Within PBEsol, hexagonal Re₃C (space group P6₃/mmc) is found to have a mean linear thermal expansion at 300 K in the full quasi-harmonic approximation by PBEsol of 5.4 10⁻⁶/K and a share of the positive part of the expansion at 300 K that modes with a negative Grüneisen parameter cancel, by PBEsol of 0.0 %.
cubic ReAc₂NaO₆ (space group Fm-3m) was studied in r²SCAN, where its largest atomic moment equals 0.87 μB, its magnetisation equals 0.17 T, its size of the spin polarisation at Fermi level equals 100 % and its lead of parallel spins over the best other order equals 33 meV per magnetic atom.
Within r²SCAN, hcp Zn (space group P6₃/mmc) (biaxially strained by +2.4% in the (0001) plane) is found to have an energy relative to the unstrained cell of 7.956 meV/atom and a mean in-plane stress, positive in tension of 2.909 GPa.
Within r²SCAN, tetragonal LiNa₄Cs (space group I4/mcm) is found to have a density of 1.29 g/cm³, an energy above competing phases of 63 meV/atom, a cohesive energy of 1.03 eV/atom and a states at Fermi level of 0.56 per eV per atom.
ilmenite-type TaLiO₃ was studied in PBE0, where its net moment equals 0.00 μB per atom.
beta′-AlTiNi₂ was studied in PBEsol, fully quasi-harmonic, where its mean linear thermal expansion at 300 K in the full quasi-harmonic approximation by PBEsol equals 11.7 10⁻⁶/K.
Within PBEsol, rhombohedral CrTiC₂ (space group R-3m) is found to have a density of states within about 0.2 eV of the Fermi level of 0.488 states/eV per atom, a mean Fermi velocity of 2.813 10⁵ m/s, a shear modulus (Hill average) of 211.1 GPa, a Young's modulus (Hill average) of 515.9 GPa, an elastic constant C11 of 576.0 GPa and an elastic constant C12 of 172.0 GPa.
orthorhombic HgAgSI (space group Pmma) was studied in PBE, where its net moment equals 0.00 μB per atom.
Within PBEsol+DMFT at 600 K with a fixed double counting, tetragonal CuTi₂H₂ (space group I4/mmm) is found to have a magnetic ions' share of the states at the poorer edge of the gap by DMFT, taken as 0 if there is no gap or a wide band sets it of 0.0 %.
Within time-dependent LDA, RhBeB (space group Pmn21) is found to have a main peak of electron energy loss by TDDFT of 24.7 eV.
GaAs, doped with 10^18.5 cm⁻³ Mg, grown at 800 °C with anion share 0.9 was studied in VASP (PBEsol with hybrid band edges), where its log10 of the holes per cm³ equals 18.48, its acceptor level equals 0.0203 eV, its log10 of the compensating charge per cm³ equals 17.03, its log10 of the solubility per cm³ equals 18.85 and its supersaturation equals -0.150 eV.
Within r²SCAN, monoclinic Os₂BaO₆ (space group C2/m) is found to have a largest atomic moment of 0.82 μB, a magnetisation of 0.00 T and a lead of parallel spins over the best other order of -173 meV per magnetic atom.